Computed values

| Formula | Space group | Method | Remark | Result |
|---|---|---|---|---|
| monoclinic NbRe3 | P2/m, #10 | PET-OMAD-S (machine-learned potential) | - | unit cell volume (4 atoms) 61.01 Å³ |
| tetragonal Ti3TaRu4 | P4/mmm, #123 | PET-OMat-S (machine-learned potential) | - | volume of the unit cell 119.6 Å³; number of formula units Z 1 |
| ilmenite (ferrous titanate) | - | r²SCAN | - | cell volume (hexagonal axes, 30 atoms) 307.8 Å³ |
| orthorhombic BaCoSb | Pnma, #62 | PBE | - | volume of the conventional unit cell 368.8 Å³; number of atoms in the cell 12; volume per atom 30.73 Å³ |
| Lu3Y | P63/mmc | r²SCAN | - | cell volume V (8 atoms) 243.3 Å³ |
| tetragonal CuScCl4 | I-4, #82 | PBEsol | doubtful: it relaxed to a cell whose proportions differ from the given one's by over 8% | volume of the unit cell 312.5 Å³; number of formula units Z 2 |
| monoclinic SrSnI4 | C2/m, #12 | r2SCAN+rVV10 | - | unit cell volume 516.0 Å³; number of formula units Z 2 |
| trigonal FeCo2Si6 | P-3m1, #164 | r²SCAN | - | volume of the conventional unit cell 113.5 Å³; number of atoms in the cell 9 |
| tetragonal Ba4MgZn3Ge4 | I-42m, #121 | optB88-vdW | - | unit-cell volume 645.6 Å³; number of atoms in the cell 24 |
| chalcopyrite CuAlSe2 | I-42d | PET-OMAD-S (machine-learned potential) | - | unit cell volume 340.6 Å³; number of formula units Z 4 |
| tetragonal Nb3NiZn | I4mm, #107 | PET-OMat-S (machine-learned potential) | - | conventional cell volume (10 atoms) 161.4 Å³; volume per atom 16.14 Å³ |
| Cd2SiO4 | Fddd | HSEsol | - | volume of the conventional unit cell 683.8 Å³; number of atoms in the cell 56 |
| MgYScCo2 | I-4m2 | HISS | - | cell volume (Z = 2) 181.4 Å³ |
| orthorhombic NbMo | Imma, #74 | PBEsol | - | cell volume V (8 atoms) 130.6 Å³ |
| trigonal MgZnO2 | P3m1, #156 | MACE-MPA-0 (machine-learned potential) | - | unit cell volume (12 atoms) 147.2 Å³ |
| Ca7Pb3O2 | Cmmm | r²SCAN | - | cell volume 577.0 Å³; number of atoms in the cell 24 |